Simulation summary

compound, space group, case, method, remark, result
Hf₄WC₂N₃, I4mm, -, SevenNet-l3i5 (machine-learned potential), -, ΔEf -1.20 eV/atom
CaTiTeO₆, P312, "N replacing O, in the growth that favours it most", r2SCAN with HSE06 band edges, -, formation energy at the VBM for charge state +1 3.20 eV; formation energy at the VBM for charge state 0 4.56 eV; formation energy at the VBM for charge state -1 7.11 eV
AuO, I41/a, "(110) surface, 7.2 Å film", r2SCAN, -, surface formation energy 1.00 J/m^2
As₂Sb₂Se₃Te₃, Imm2, -, PET-OMat-S (machine-learned potential), without LO-TO splitting, highest-frequency Γ mode without LO–TO splitting 176 1/cm
GaZrS, P4/nmm, -, r2SCAN, -, Ga-site Vzz -10.3 ×10²¹ V/m²; asymmetry parameter of the electric field gradient at Ga 0.00; Ga quadrupolar coupling constant CQ (absolute value) 42.5 MHz; highest Ga NQR frequency 21.3 MHz; Zr-site Vzz -0.72 ×10²¹ V/m²; asymmetry parameter of the electric field gradient at Zr 0.00
beta-Ga₂O₃, C2/m, Cu in an interstitial position, r2SCAN with HSE06 band edges, -, full width at half maximum of the emission band at 300 K for electron capture at charge +2 0.65 eV
AsP, R3m, -, optB86b-vdW, -, calculated density 4.57 g/cc; formation energy with respect to competing phases 46 meV atom⁻¹; electronic density of states at the Fermi level N(EF) 0.07 per eV per atom
P63/mmc Ti(0001) on Pm-3m NdB6(111), -, -, r2SCAN+rVV10, -, work of interfacial separation 4.23 J/m^2; shortest interatomic distance across the interface 2.39 angstrom; interfacial contact potential 0.59 eV
LiSr₂AgO₄, P4/mmm, -1.5% uniaxial strain along [001], HSEsol, -, calculated Eg 2.45 eV
Hf₆Ni₁₆Ge₇, Fm3̄m, -, r2SCAN, -, "Ep,mid/Ep,max of the three principal plasma energies 1; solar-weighted absorptance of a planar surface 42 %; daylight transmittance at a film thickness of 200 nm 0.00 %; localized surface plasmon resonance quality factor −ε1/ε2 at 555 nm 0.06; R(555 nm) 54 %; ΔR between polarizations at 555 nm 0 points"
krausite (KFe(SO₄)₂·H₂O), -, -, r2SCAN+U, -, highest spin moment in any atom-centred sphere 4.04 Bohr magnetons
Ti₃CN₂, Immm, -, r2SCAN, -, ΔEf -1.68 eV/atom
Y2RhAu3Al4, P-4m2, -, r2SCAN, -, shortest Au–Al distance 2.48 angstrom; shortest Rh–Al distance 2.50 angstrom; shortest Y–Au distance 3.21 angstrom
Li₃YBi₂, P3̄m1, mobile electrons, r2SCAN with spin–orbit coupling, "The undoped crystal's own electrons and holes change the coefficient by 10 μV/K or more up to 10²¹ per cm³ at 300 K, up to 10²¹ at 600 K and up to 10²¹ at 900 K, and the second set's often at heavier doping and lower temperature too. Those values hang on the overlap, and on giving electrons and holes the same relaxation time. r2SCAN can close a real gap. HSE06 gives these bands no gap", Seebeck coefficient S at T = 300 K and doping concentration 1e+18 cm⁻³ -18 μV K⁻¹; Seebeck coefficient S at T = 300 K and doping concentration 1e+19 cm⁻³ -19 μV K⁻¹; Seebeck coefficient S at T = 300 K and doping concentration 1e+20 cm⁻³ -25 μV K⁻¹; Seebeck coefficient S at T = 300 K and doping concentration 1e+21 cm⁻³ -41 μV K⁻¹
Li₂V₂O₅F₂, Cc, -, r2SCAN, -, shortest V–O distance 1.60 angstrom; shortest Li–F distance 1.84 angstrom; shortest V–F distance 1.95 angstrom
Ba₃Ge₂Bi₃, C2/m, -, r2SCAN+rVV10, -, nearest-neighbour Ge–Ge distance 2.65 angstrom; shortest Ge–Bi distance 2.75 angstrom; nearest-neighbour Bi–Bi distance 3.44 angstrom; shortest Ba–Ge distance 3.45 angstrom; shortest Ba–Bi distance 3.51 angstrom